Within bond-order (force field), Cd₂SeTe in R3m, no. 160 is found to have a conventional cell volume (hexagonal axes) of 367.9 Å³ and a number of formula units Z of 3.

Hf2CuAl in Pmmm was studied in DFT (LDA), where its cell volume V equals 66.92 Å³ and its number of atoms in the cell equals 4.

Mg6Pd2Zn in P-3m1 was studied in PET-MAD-S 1.6 (machine-learned potential), where its unit cell volume (Z = 1) equals 159.9 Å³.

Within DFT (r2SCAN), PbSi4Ge5 in I-4m2 is found to have a unit-cell volume (Z = 2) of 461.4 Å³.

Within DFT (r2SCAN), SrAgCuSiTe4 in I-4 is found to have a volume of the unit cell of 481.8 Å³ and a number of formula units Z of 2.

Within PET-MAD-S 1.6 (machine-learned potential), Ga₂ScYN₄ in I-4m2, no. 119 is found to have a unit cell volume (16 atoms) of 183.5 Å³.

Within SevenNet-0 (machine-learned potential), In3BN4 in P3m1 is found to have a unit cell volume of 109.7 Å³ and a number of atoms in the cell of 8.

Within DFT-PBE, Ni in I4/mmm (remark: doubtful) is found to have a unit-cell volume of 21.67 Å³ and a number of atoms in the cell of 2.

Within DFT (LDA), Cs₂SeBr₆ in Fm-3m, no. 225 is found to have a unit-cell volume (36 atoms) of 1132 Å³.

Within hybrid DFT (HSE06), tetragonal PtS is found to have a unit-cell volume of 74.52 Å³, a number of atoms in the cell of 4 and a volume per atom of 18.63 Å³.

Within PET-OMAD-S (machine-learned potential), MoHfVC₃ in P-3m1, no. 164 is found to have a cell volume (Z = 2) of 123.5 Å³.

Within DFT-PBEsol, Ru₂CeP₂ in I4/mmm, no. 139 is found to have a unit cell volume of 156.3 Å³, a number of formula units Z of 2 and a volume per atom of 15.63 Å³.

Within DFT (r2SCAN), BaMgAg in Pnma is found to have a volume of the conventional unit cell (Z = 4) of 369.5 Å³.

Si₄Ge₃C in P-43m, no. 215 was studied in DFT (LDA), where its volume of the unit cell equals 140.2 Å³ and its number of formula units Z equals 1.

ZnSr₃ in P4/mmm, no. 123 was studied in DFT-PBEsol, where its unit cell volume equals 157.2 Å³ and its number of atoms in the cell equals 4.

CaO₄ in P2/m, no. 10 was studied in SCAN+rVV10, where its unit-cell volume equals 61.86 Å³, its number of atoms in the cell equals 5 and its volume per atom equals 12.37 Å³.